Simulation summary

| crystal | symmetry | method | result |
|---|---|---|---|
| CaZrCoSi | P4/nmm, no. 129 | r²SCAN | unit cell volume (Z = 4) 351.5 Å³ |
| cadmium sulphide | P3_221, no. 154 | LDA | conventional cell volume 120.2 Å³; number of formula units Z 3 |
| boron phosphide | P6_3mc, no. 186 | r²SCAN | unit cell volume (Z = 10) 233.4 Å³ |
| Ag2CuAsS4 | Ama2, no. 40 | MACE-MPA-0 (machine-learned potential) | conventional cell volume (32 atoms) 687.2 Å³ |
| ordered Cd0.25Hg0.75Te | R3m, no. 160 | PBEsol | volume of the conventional unit cell (hexagonal axes) 828.6 Å³; number of atoms in the cell 24; volume per atom 34.52 Å³ |
| Zr2Zn3 | P4/mbm | r²SCAN | cell volume V 177.8 Å³; number of atoms in the cell 10 |
| CeSi2 | P6/mmm | r²SCAN | cell volume (Z = 1) 60.33 Å³ |
| HfC2 | P6/mmm, no. 191 | PBEsol | unit cell volume 27.86 Å³; number of atoms in the cell 3 |
| Ba2OsC2 | P6_3/m, no. 176 | r²SCAN | volume of the unit cell (Z = 6) 726.3 Å³; volume per atom 24.21 Å³ |
| La3Y3TaNbSe14 | P1, no. 1 | PBEsol | unit cell volume (22 atoms) 558.1 Å³; volume per atom 25.37 Å³ |
| antiperovskite Co3AlC | - | r²SCAN | unit cell volume (Z = 1) 51.40 Å³ |
| LuScIn | P4/nmm, no. 129 | PET-OMAD-S (machine-learned potential) | unit cell volume 151.5 Å³; number of atoms in the cell 6; volume per atom 25.25 Å³ |
| TaSiCSn | Pmm2 | r²SCAN | volume of the conventional unit cell (Z = 1) 67.51 Å³ |
| K4Na4AsPCl2 | Pm, no. 6 | PBEsol | cell volume V 345.8 Å³; number of atoms in the cell 12 |
| Nb33B6N14 | P321, no. 150 | PBEsol | unit cell volume 675.8 Å³; number of atoms in the cell 53 |
| 2H graphite (carbon) | - | revPBE+D3 | conventional cell volume (4 atoms) 33.92 Å³ |